| Crystal | Space group | Functional | Result |
|---|---|---|---|
| AuPS$_{2}$ | Cm | r2SCAN+SOC | spin splitting of the valence band 0.00 meV; valence-band spin-splitting constant 0.11 eV Å; CB spin splitting 90 meV |
| CsAlW$_{2}$O$_{8}$ | P$\bar{3}$m1 | r2SCAN+SOC | spin splitting of the valence band 0.00 meV; valence-band spin-splitting constant 0.00 eV Å; CB spin splitting 0.00 meV; spin-splitting coefficient α$_{CB}$ 0.00 eV Å |
| Mg$_{2}$GeI$_{6}$ | P$\bar{3}$1m | r2SCAN+SOC | spin splitting of the valence band 0.00 meV; valence-band spin-splitting constant 0.00 eV Å; CB spin splitting 0.00 meV; spin-splitting coefficient α$_{CB}$ 0.00 eV Å |
| imiterite Ag$_{2}$HgS$_{2}$ | - | r2SCAN+SOC | spin splitting of the valence band 0.00 meV; valence-band spin-splitting constant 0.00 eV Å; CB spin splitting 0.00 meV; spin-splitting coefficient α$_{CB}$ 0.00 eV Å |
| rock-salt CdS | - | r2SCAN+SOC | spin splitting of the valence band 0.00 meV; valence-band spin-splitting constant 0.00 eV Å; CB spin splitting 0.00 meV; spin-splitting coefficient α$_{CB}$ 0.00 eV Å |
| Cd$_{2}$P$_{2}$O$_{7}$·2H$_{2}$O | P$\bar{1}$ | r2SCAN+SOC | spin splitting of the valence band 0.00 meV; valence-band spin-splitting constant 0.00 eV Å; CB spin splitting 0.00 meV; spin-splitting coefficient α$_{CB}$ 0.00 eV Å |
| Sr$_{3}$Al$_{2}$WO$_{9}$ | P$\bar{3}$m1 | r2SCAN+SOC | spin splitting of the valence band 0.00 meV; valence-band spin-splitting constant 0.00 eV Å; spin-orbit split-off energy of the conduction band 0.44 eV; CB spin splitting 0.00 meV; spin-splitting coefficient α$_{CB}$ 0.00 eV Å |
| clinohedrite (CaZnSiO$_{4}$·H$_{2}$O) | - | r2SCAN+SOC | spin splitting of the valence band 0.00 meV; CB spin splitting 0.00 meV |
| AgP$_{3}$Se$_{6}$ | C2 | r2SCAN+SOC | spin splitting of the valence band 12 meV; valence-band spin-splitting constant 0.22 eV Å; CB spin splitting 50 meV |
| BaLaSb$_{2}$S$_{6}$ | P2$_{1}$/c | r2SCAN+SOC | spin splitting of the valence band 0.00 meV; valence-band spin-splitting constant 0.00 eV Å; CB spin splitting 0.00 meV; spin-splitting coefficient α$_{CB}$ 0.00 eV Å |
| K$_{3}$AsF$_{6}$ | P2$_{1}$/c | r2SCAN+SOC | spin splitting of the valence band 0.00 meV; valence-band spin-splitting constant 0.00 eV Å; CB spin splitting 0.00 meV; spin-splitting coefficient α$_{CB}$ 0.00 eV Å |
| Ba2GaNbO6 | R-3m | r2SCAN+SOC | spin splitting of the valence band 0.00 meV; valence-band spin-splitting constant 0.00 eV Å; CB spin splitting 0.00 meV; spin-splitting coefficient α$_{CB}$ 0.00 eV Å |
| SrCd$_{4}$O$_{5}$ | I4/m | r2SCAN+SOC | spin splitting of the valence band 0.00 meV; valence-band spin-splitting constant 0.00 eV Å; CB spin splitting 0.00 meV; spin-splitting coefficient α$_{CB}$ 0.00 eV Å |
| C$_{28}$H$_{36}$S$_{2}$ | P$\bar{1}$ | r2SCAN+SOC | spin splitting of the valence band 0.00 meV; valence-band spin-splitting constant 0.00 eV Å; CB spin splitting 0.00 meV; spin-splitting coefficient α$_{CB}$ 0.00 eV Å |
| Ca$_{2}$B$_{2}$O$_{5}$ | P2$_{1}$/c | r2SCAN+SOC | spin splitting of the valence band 0.00 meV; valence-band spin-splitting constant 0.00 eV Å; CB spin splitting 0.00 meV; spin-splitting coefficient α$_{CB}$ 0.00 eV Å |
| Ba$_{2}$Sr$_{2}$Bi$_{2}$S | I4/mmm | r2SCAN+SOC | spin splitting of the valence band 0.00 meV; valence-band spin-splitting constant 0.00 eV Å; CB spin splitting 0.00 meV; spin-splitting coefficient α$_{CB}$ 0.00 eV Å |
| Na$_{2}$Li$_{2}$TiSe$_{4}$ | I$\bar{4}$2m | r2SCAN+SOC | spin splitting of the valence band 56 meV; valence-band spin-splitting constant 0.40 eV Å; CB spin splitting 0.00 meV |
| Ga<sub>2</sub>TlNaCl<sub>8</sub> | R-3, rhombohedral | r2SCAN+SOC | spin splitting of the valence band 0.00 meV; valence-band spin-splitting constant 0.00 eV Å; CB spin splitting 0.00 meV; spin-splitting coefficient α$_{CB}$ 0.00 eV Å |
| Cs$_{2}$NaTl$_{3}$Br$_{6}$ | C2/m | r2SCAN+SOC | spin splitting of the valence band 0.00 meV; valence-band spin-splitting constant 0.00 eV Å; CB spin splitting 0.00 meV; spin-splitting coefficient α$_{CB}$ 0.00 eV Å |
| alpha-PbF$_{2}$ | Pnma | r2SCAN+SOC | spin splitting of the valence band 0.00 meV; valence-band spin-splitting constant 0.00 eV Å; CB spin splitting 0.00 meV; spin-splitting coefficient α$_{CB}$ 0.00 eV Å |
| Zn$_{2}$GaO$_{2}$N | Cmc2$_{1}$ | r2SCAN+SOC | spin splitting of the valence band 1 meV; valence-band spin-splitting constant 0.09 eV Å; CB spin splitting 0.00 meV |
| Cs$_{2}$C$_{3}$HO$_{3}$N$_{3}$·2H$_{2}$O | Imm2 | r2SCAN+SOC | spin splitting of the valence band 0.00 meV; CB spin splitting 0.00 meV |
| Zn$_{3}$In$_{2}$O$_{6}$ | P2$_{1}$/m | r2SCAN+SOC | spin splitting of the valence band 0.00 meV; valence-band spin-splitting constant 0.00 eV Å; CB spin splitting 0.00 meV; spin-splitting coefficient α$_{CB}$ 0.00 eV Å |
| KBeGaBr$_{4}$ | P2$_{1}$/m | r2SCAN+SOC | spin splitting of the valence band 0.00 meV; valence-band spin-splitting constant 0.00 eV Å; CB spin splitting 0.00 meV; spin-splitting coefficient α$_{CB}$ 0.00 eV Å |